First-principles data

Compound  Symmetry  Theory  Result
fluorite-type CoSi2  Fm-3m  revTPSS  volume of the unit cell 149.2 Å³; number of atoms in the cell 12
Au3InSn3  R-3  DFT (PBEsol)  unit cell volume (hexagonal axes, 42 atoms) 1020 Å³
CsCl-type TiOs  -  PET-MAD (a learned potential that was trained on r²SCAN), at its own relaxed structure and not DFT's  unit-cell volume 29.48 Å³; number of formula units Z 1; volume per atom 14.74 Å³
CoPtPdCu  F-43m, #216  r2SCAN meta-GGA  unit cell volume (16 atoms) 215.7 Å³; volume per atom 13.48 Å³
Cu2CrS4  I-42m, #121  rVV10  volume of the unit cell 279.0 Å³; number of atoms in the cell 14
CsRbK2I4  P2/m, #10  PET-OMat-S+D3(BJ) (machine-learned potential)  volume of the conventional unit cell 383.0 Å³; number of formula units Z 1; volume per atom 47.87 Å³
Mg5B4  Immm  r2SCAN meta-GGA  cell volume V 242.8 Å³; number of atoms in the cell 18
Ta2MoO6  P-31m  MACE-MPA-0 (machine-learned potential)  volume of the unit cell (Z = 1) 110.4 Å³
Y2NiSiO6  P-1, #2  r²SCAN+U  unit cell volume 260.8 Å³; number of atoms in the cell 20
Zn3SbI3  Amm2  r²SCAN+D4  cell volume V (Z = 2) 468.3 Å³
ZrTi6N7  C2/m  SevenNet-l3i5 (machine-learned potential)  volume of the unit cell 279.5 Å³; number of formula units Z 2; volume per atom 9.983 Å³
MgZr2As2  P4/mbm, #127  r2SCAN meta-GGA  unit-cell volume 194.5 Å³; number of formula units Z 2
Ni3MnO5  C2/m  r²SCAN+U  volume of the conventional unit cell 353.2 Å³; number of formula units Z 4; volume per atom 9.810 Å³
Ti2VO5  Cmcm, #63  r2SCAN meta-GGA  unit-cell volume 366.4 Å³; number of formula units Z 4; volume per atom 11.45 Å³
Na2MnSnSTe3  Cm, #8  PET-OMat-S (machine-learned potential)  cell volume 511.9 Å³; number of atoms in the cell 16
Ba3SrSn2Te6  Cm, #8  r2SCAN meta-GGA  unit-cell volume 947.0 Å³; number of formula units Z 2; volume per atom 39.46 Å³
Sr4HfP4  P-43n, #218  r²SCAN+rVV10  conventional cell volume (Z = 8) 2070 Å³
PNTe  Pca21, #29  r²SCAN+rVV10  unit cell volume (12 atoms) 225.0 Å³
SnGeO2  P4/nmm  rev-vdW-DF2  unit cell volume 128.3 Å³; number of formula units Z 2
Pt4Ag3  I4/mmm  r2SCAN meta-GGA  unit cell volume 224.3 Å³; number of atoms in the cell 14
SrCoN  Cmcm  HSE06 hybrid DFT  unit cell volume (Z = 4) 235.2 Å³; volume per atom 19.60 Å³
CuPt-type PtAg  -  vdW-DF3-opt1  unit cell volume (hexagonal axes) 94.79 Å³; number of atoms in the cell 6; volume per atom 15.80 Å³
cubic cesium antimonide  -  DFT-LDA  cell volume (16 atoms) 686.6 Å³
Na3AuO2  C2/m  r2SCAN meta-GGA  cell volume V (24 atoms) 436.3 Å³